DFT results

HT-clinoenstatite MgSiO3, Si-on-Mg antisite, Wyckoff position 4e at (0, 0.1, 0.25) by r2SCAN with HSE06 band edges (remark: further charges may be stable) → N_unpaired (q = +2) 0.00, N_unpaired (q = +1) 1, N_unpaired (q = 0) 0.00
RbZnRuBr6 (P312) by r2SCAN+rVV10 → volume per atom 32 Å³ per atom
monoclinic Pt5Se4(10-2) on a γ′-Cu3Al(100) substrate by r2SCAN+rVV10 → work of separation per unit area 1.76 J m⁻², d_min (film–substrate) 2.35 Å, ΔΦ (Pt5Se4 relative to Cu3Al) 0.282 eV
iridium zinc boride (Ir2ZnB) (Cmcm, orthorhombic) by r2SCAN → ρλ along the worst axis 17.9 ×10⁻¹⁶ Ω m²
MnPt5Au2 intermetallic (I4/mmm, tetragonal) by r2SCAN → stiffness matrix element C11 275 GPa, stiffness matrix element C12 187 GPa, stiffness matrix element C13 179 GPa, stiffness matrix element C33 265 GPa, stiffness matrix element C44 70.7 GPa, stiffness matrix element C66 77.1 GPa
ZrTi3Sb2P2 (P3m1, trigonal) by r2SCAN → modulus of rigidity 74.8 GPa, elastic modulus 186 GPa, Poisson coefficient 0.24, density ρ 5.96 g/cc, bulk modulus of elasticity 120 GPa, universal anisotropy factor AU 0.66
Sr2PdIn2Sn4 intermetallic (I4/mmm, tetragonal) by r2SCAN → average volume of strontium atoms by Bader partitioning 20.4 Å^3, average volume of palladium atoms by Bader partitioning 22.1 Å^3, average volume of indium atoms by Bader partitioning 27.4 Å^3, average volume of tin atoms by Bader partitioning 31.9 Å^3
sodium germanide (NaGe) (P21/c, monoclinic) by r2SCAN shifted to the HSE06 gap → real part of the refractive index for E ∥ b at 589 nm 4.19, principal refractive index at 589 nm (21° from a) 4.26, refractive index at 589 nm at 47° to the c axis 4.65
barium titanium niobium oxide (Ba3Ti2NbO9) (P-3m1, trigonal) by r2SCAN+U → relative change in magnetic moment per unit volumetric strain, (dM/M)/(dV/V) 5.96, bulk modulus of elasticity 172 GPa
Hf3Fe2Ga6 intermetallic (Pmmn, orthorhombic) by r2SCAN → n(Hf 5d) per atom summed over filled states 3.2, Hf 5d-band center vs. EF (occupied states) -2.48 eV, n(Fe 3d) per atom summed over filled states 6.7, Fe 3d-band center vs. EF (occupied states) -2.61 eV, n(Ga 4s) per atom summed over filled states 1.0, Ga 4s-band center vs. EF (occupied states) -7.00 eV
amorphous Sn0.69Zn0.31O1.69 by r2SCAN+rVV10 (remark: a learned potential made the glass) → constant-volume specific heat (harmonic approximation, 100 K) 0.172 kJ/(kg K), constant-volume specific heat (harmonic approximation, 150 K) 0.253 kJ/(kg K), constant-volume specific heat (harmonic approximation, 200 K) 0.316 kJ/(kg K), constant-volume specific heat (harmonic approximation, 250 K) 0.363 kJ/(kg K), constant-volume specific heat (harmonic approximation, 300 K) 0.397 kJ/(kg K), constant-volume specific heat (harmonic approximation, 400 K) 0.441 kJ/(kg K)
thallium calcium titanium bromide (TlCaTiBr6) (C2/c, monoclinic) by r2SCAN+U+rVV10 → hole effective mass along a direction 13° from [10−1] 2.4 mₑ, hole effective mass along a direction 21° from [101] 7.6 mₑ, b-axis hole effective mass 10 mₑ
PtSn (Pm-3m) by HSE06 → density of electronic states g(E) within roughly 0.2 eV on either side of the Fermi level 0.377 states/eV per atom, mean Fermi velocity ⟨vF⟩ 10.00 10⁵ m/s, energy relative to the P63/mmc phase 394.6 meV/atom
sodium thallium chromium chloride (NaTl2CrCl6) (P-3m1, trigonal), (10-10) slab, film thickness 11.9 Å by r2SCAN → largest single-site spin moment (m_max) 2.808 Bohr magnetons
cubic Na2S, Cu interstitial by r2SCAN with HSE06 band edges → E(2+/1+) - E_VBM 0.54 eV, E_CBM - E(2+/1+) 2.98 eV, E(1+/1-) - E_VBM 3.18 eV, E_CBM - E(1+/1-) 0.35 eV
C6H21BN3P (Cc, monoclinic) by r2SCAN+rVV10 → Vzz(B) 0.87 ×10²¹ V/m², ηQ(B) 0.08, modulus of the boron nuclear quadrupole coupling e²Qq/h 0.850 MHz, highest-frequency B NQR line 0.425 MHz, Vzz(P) -9.22 ×10²¹ V/m², ηQ(P) 0.11
olivine-type Ca2SiSe4, H interstitial, growth conditions giving the lowest defect formation energy by r2SCAN+rVV10 with HSE06 band edges → formation energy with the Fermi level at midgap 1.85 eV
Fe2Co3Al (Cmmm) by r2SCAN → wavelength of the dip in R(λ) 410 nm, dip reflectance 52 %
MoWIrPt5 intermetallic (Cm, monoclinic), 2/2 SL by r2SCAN → Mo–neighbour distance averaged over the 12 closest atoms 2.771 Å, W–neighbour distance averaged over the 12 closest atoms 2.766 Å
RbLuSiS4 (Pnma, orthorhombic) by r2SCAN+rVV10 → heat of formation -1.6 eV atom⁻¹
scandium nickel aluminum silicide (Sc2Ni4AlSi3) (P-4m2, tetragonal) by r2SCAN → average volume of scandium atoms by Bader partitioning 10.9 Å^3, average volume of nickel atoms by Bader partitioning 16.2 Å^3, average volume of aluminum atoms by Bader partitioning 6.3 Å^3, average volume of silicon atoms by Bader partitioning 15.3 Å^3
ZrCu2Zn3 intermetallic (P6/mmm, hexagonal) by r2SCAN → C_abs/V of a small sphere in water (400–700 nm) 20 μm²/μm³, C_abs/V of a small sphere in water (700–1350 nm) 4.9 μm²/μm³
Am (Fm-3m, cubic) by r2SCAN → interband ε2 at 0.5 eV 46, interband ε2 at 0.75 eV 43, interband ε2 at 1 eV 40, interband ε2 at 1.25 eV 33, interband ε2 at 1.5 eV 24, interband ε2 at 2 eV 22
SrSn4 (C2/c), Sb substituting for Sn (11-fold site), 1 in 24 by PET-OMat-S (machine-learned potential) → substitution energy 0.0 eV